Calculated properties

Formula	Symmetry	Theory	Remark	Result
Se3 Sn1 Sr2	Immm	r2SCAN+rVV10	-	energy above hull 38 meV/atom; cohesive energy 4.29 eV/atom; density 4.99 g/cm³; formation energy with spin-orbit coupling -1.708 eV/atom
Bi1 Ca2 Na3 O6	Fddd	r2SCAN	-	energy above hull 0.0 meV/atom; cohesive energy 4.35 eV/atom; density 4.71 g/cm³; formation energy with spin-orbit coupling -2.084 eV/atom
Cl7 Cs2 Cu1	I4/mmm	r2SCAN+rVV10	-	energy above hull 0.0 meV/atom; cohesive energy 2.79 eV/atom; density 3.37 g/cm³
Mo2 Ni3 O11 Se1	P-1	r2SCAN+U	-	energy above hull 0.0 meV/atom; density 5.16 g/cm³
Ag3RuF7	Cm	r2SCAN	-	energy above hull 74 meV/atom; cohesive energy 3.42 eV/atom; density 6.11 g/cm³
SmCu3Fe4O12	Im-3	r2SCAN+U	4f levels left out	energy above hull 28 meV/atom; density 6.23 g/cm³; net moment without 4f moments 0.00 μB per formula unit
Ag1 Br1 Cl2 Li2	Cmc21	r2SCAN	-	energy above hull 35 meV/atom; cohesive energy 3.16 eV/atom; density 3.22 g/cm³
Cl9 Cu2 K3 Mg1	P-3m1	r2SCAN	-	energy above hull 49 meV/atom; cohesive energy 3.19 eV/atom; density 2.81 g/cm³
Be1 Li4 N2	R-3m	r2SCAN	-	energy above hull 0.0 meV/atom; cohesive energy 3.51 eV/atom; density 1.66 g/cm³
Cr5 Ga1	Cmmm	r2SCAN	-	energy above hull 5 meV/atom; cohesive energy 3.43 eV/atom; density 6.92 g/cm³
Ba1 Bi1 Cl6 Li1	P312	r2SCAN+rVV10	-	energy above hull 52 meV/atom; cohesive energy 3.57 eV/atom; density 3.55 g/cm³; formation energy with spin-orbit coupling -1.938 eV/atom
B3 Ba3 Fe1 O9	R-3	r2SCAN+U	-	energy above hull 0.0 meV/atom; density 5.02 g/cm³
C7H10ClN	Pca21	r2SCAN+rVV10	-	energy above hull 123 meV/atom; cohesive energy 4.59 eV/atom; density 1.36 g/cm³
Cu1 S3 Sc1 Sr1	Cmcm	r2SCAN	-	energy above hull 0.0 meV/atom; cohesive energy 4.96 eV/atom; density 4.03 g/cm³
KCo3Fe(PO4)3	Pnnm	r2SCAN+U	-	energy above hull 1 meV/atom; density 3.73 g/cm³
Br4 Cl2 Rb2 U1	C2/m	r2SCAN+U	-	energy above hull 6 meV/atom; density 4.20 g/cm³